DFT results

formula	space group	case	functional	remark	result
Ca<sub>2</sub>CoNpO<sub>6</sub>	P2<sub>1</sub>/c, monoclinic	-	r2SCAN+U	-	CB effective mass m<sub>e</sub>* at 15° from the a* direction 7.1 m_0; conduction-band effective mass at 15° from the c axis 10 m_0; electron m* (∥ b) 11 m_0
Ge4SeS3	P-1	-	r2SCAN+rVV10	-	vib. free energy (50 K) 31 meV per atom; vib. free energy (100 K) 26 meV per atom; vib. free energy (200 K) 6 meV per atom; vib. free energy (298 K) -25 meV per atom; vib. free energy (600 K) -162 meV per atom; vib. free energy (1000 K) -404 meV per atom
Sc<sub>5</sub>HfN<sub>4</sub>	-	(100) slab, about 13 Å thick (on the ordered crystal's own axes), with Bi for the outermost Sc	PBEsol	-	average DOS within approximately ±0.2 eV of the Fermi level 0.236 states/eV per atom
LaAg<sub>2</sub>SnSe<sub>4</sub>	P2/m, monoclinic	-	r2SCAN+rVV10	-	nearest-neighbour Ag–Se distance 2.83 Å; nearest-neighbour Sn–Se distance 2.86 Å; nearest-neighbour La–Se distance 2.97 Å
Sc8CO3N4	R-3m	-	r2SCAN	-	absorption cross section per particle volume (C<sub>abs</sub>/V) for a small sphere immersed in water, 400 to 700 nm 12 μm²/μm³; absorption cross section per particle volume (C<sub>abs</sub>/V) for a small sphere immersed in water, 700 to 1350 nm 28 μm²/μm³
calcium silicon nitride (CaSiN<sub>2</sub>)	P2<sub>1</sub>/c, monoclinic	-	r2SCAN	-	ΔE(VB1–VB2) 0.00 eV
YRuCu	Imma, orthorhombic	+2% biaxial strain in the (001) plane	r2SCAN	without LO-TO splitting	maximum zone-center phonon frequency (no LO-TO splitting) 244 cm^-1
CuAlSiSe<sub>4</sub>	I-4, tetragonal	-	r2SCAN	-	calculated smallest direct band-gap energy E<sub>g</sub>,dir 2.44 eV